First-principles data

r²SCAN+U gives double perovskite Ba₂CoO₆W (T = 300 K) a cubic anharmonic force as a percentage of the harmonic force at classical thermal displacements of 16, a 4ph percentage of the scattering rate of heat-carrying modes of 7 and a wave-like tunneling share of κ<sub>L</sub> in percent of 5.
r²SCAN predicts that InRuO4 (P21/c) (at 300 K) has a cubic anharmonic force as a percentage of the harmonic force at classical thermal displacements of 15, a 4ph percentage of the scattering rate of heat-carrying modes of 5 and a wave-like tunneling share of κ<sub>L</sub> in percent of 2.